According to r²SCAN with HSE06 band edges, Zn_i in silver zinc phosphate (#4) (remark: further charges may be stable) has a transition level ε(0/2+) measured from the VBM of 2.51 eV and a transition level ε(0/2+) measured down from the CBM of 1.39 eV. According to r²SCAN, B_N in h-boron nitride (#194) (remark: B_N(+1) may not be converged) has a transition level ε(0/+) measured from the VBM of 0.28 eV.